LaScMgIn (space group F-43m) by r²SCAN -> reflectance (450 nm) 55 %, reflectance (550 nm) 53 %, reflectance (633 nm) 58 %, reflectance (650 nm) 58 %
(VxMn1−x)2O5 (x = 0.875) (space group Pmmn, #59), random-alloy phase by r2SCAN+rVV10 -> volume 12.3 Å³/atom
Sc-Zr compound Sc13Zr3 (space group Amm2, #38) by r²SCAN -> resistivity times mean free path along worst axis 40.7 ×10⁻¹⁶ Ω m², spin polarisation of current 44 %
InGaAs2 (100) [zincblende (110)]/calcium telluride (100) interface by r2SCAN+rVV10 -> work of separation 0.36 J/m², shortest distance across 2.96 Å, interface dipole 0.73 eV
LiSbTe3O12 (space group P2, #3) by r²SCAN -> quadrupole coupling size (Sb) 73.1 MHz, highest NQR line (Sb) 21.9 MHz
AlSiP3 (space group Pnma, #62), (001) facet, top layer 2 P, then P, from the bulk band edges by HSE -> surface ionization energy 5.36 eV
C16H12N2O8PtS4 (space group P-1) by rVV10 -> mean electron effective mass 1.45 m_e
copper cadmium oxide (Cu2CdO4) (space group I41/a, #88) by r²SCAN -> bulk modulus 149 GPa